Simulation summary

formula, space group, system, theory, remark, result
HgAlTlSnBr4, Cm, -, PBEsol, -, calculated band gap Eg 0.5 eV
Be₃Zn₂CdSe₃Te₃, #8, -, PET-MAD-S 1.6 (machine-learned potential), -, "modulus of rigidity (Hill average) 27.62 GPa; VRH-averaged elastic modulus E 70.59 GPa; Hill-averaged Poisson ratio 0.278; longitudinal wave speed cL in a polycrystal 4.170 km/s; speed of sound (shear waves, polycrystal) 2.312 km/s; θD from elastic constants 266.4 K"
MgZn3O4, Cm, "Zn on Mg's site, in the growth that favours it most", r2SCAN with HSE06 band edges, "Its formation energy is below zero at every Fermi level, so either the crystal takes up this defect in bulk, or a competing phase that would limit it isn't listed", formation energy at the VBM for charge state 0 -0.11 eV
ZnAl₃, #139, -, HSE12, -, calculated band gap Eg 0.0 eV
BaVO₃, #127, -, HSE06, -, calculated band gap Eg 1.8 eV
Ca4PbSeI2, P2/m, -, PBEsol, -, E_form -1.3 eV per atom
Lu2CoB6, Pbam, -, r²SCAN, -, E_form -0.7 eV per atom
Lu₂WO₆, #19, "interstitial hydrogen atom, growth conditions giving the lowest defect formation energy", r2SCAN with HSE06 band edges, -, E_form (EF at midgap) 0.01 eV
CsPt₂Te₃, #166, -, r2SCAN+rVV10, -, Pugh's ductility index (B/G) 1.81; longitudinal speed of sound 2.48 km/s; shear sound velocity 1.40 km/s; average elastic wave velocity vm 1.55 km/s; θ_Debye 145 K; κ_min 0.29 W/m-K
Cu₂InAlTe₄, #82, "interstitial hydrogen atom, growth conditions giving the lowest defect formation energy", r2SCAN+rVV10 with HSE06 band edges, -, E_form (EF at midgap) 1.64 eV
BeZnGe₂As₄, #82, -, "strained cells' levels (r2SCAN, without spin-orbit coupling)", -, conduction-band deformation potential 3.2 eV
BiIn₂TaO₈, #65, -, r²SCAN, -, cell volume per atom 13 Å^3/atom
C₁₄H₃₀CoN₂O₁₆, #2, -, r2SCAN+U+rVV10, -, ΔE_hull 98 meV per atom; ρ_calc 1.77 g/cm³
ScInN₂, #166, -, TASK, -, calculated direct band gap 2.420 eV
La2ZnNiS6, P212121, -, r2SCAN+rVV10, -, E_form -1.5 eV per atom
GdV₀.₈₇₅Ga₀.₁₂₅O₃, #62, random alloy, r2SCAN+U, -, E_form -3.2 eV per atom